Simulation summary

Task: estimate the r²SCAN+rVV10, calibrated result for SnLi₂F₄ (space group C2/m, monoclinic).
Answer: isomer shift of ¹¹⁹Sn 1.78 mm/s